Simulation summary

Within r2SCAN+U+rVV10, Br6CrSr2 [P21/c] is found to have a magnetic moment per atom of 0.44 μB per atom.
C15H7NO3 [P21] was studied in r2SCAN+rVV10, where its per-atom electron population of the occupied C(2p) states equals 2.6, its centre of gravity of the occupied C 2p states with respect to the top of the valence band equals -5.01 eV, its per-atom electron population of the occupied H(1s) states equals 0.7, its centre of gravity of the occupied H 1s states with respect to the top of the valence band equals -5.97 eV, its per-atom electron population of the occupied O(2p) states equals 4.6 and its centre of gravity of the occupied O 2p states with respect to the top of the valence band equals -3.35 eV.